DFT results

Compound; Space group; Theory; Remark; Result
lithium oxide (Li2O2); C2/m; r²SCAN; -; "average Li vibrational frequency ω_av 435 1/cm; average O vibrational frequency ω_av 392 1/cm"
BaAu4In2Bi; R-3m; r²SCAN; -; formation energy from the elements -0.37 eV atom⁻¹
α-In2Se3 monolayer (octahedral In down) supported on PtTe2; -; r²SCAN+rVV10 with HSE06 band edges; this method failed a lab check: a barrier's change between two contacts, against spectra; "n-type barrier height -0.447 eV; p-type barrier height 1.985 eV"
strontium copper rhodium oxide (Sr2CuRhO6); I4/m; HSE06; -; calculated E_g (one spin channel) 3.28 eV